Computed values

With PET-OMAD-S (machine-learned potential), we obtain for rock-salt ScSe in Fm-3m an orientation-averaged linear thermal expansion coefficient αL(300 K) of 9.771 10⁻⁶/K, a mean Gruneisen parameter ⟨γ⟩ (300 K) of 1.412, a Cp at room temperature of 47.54 J/(mol K) and an entropy at 298.15 K of 65.24 J/(mol K).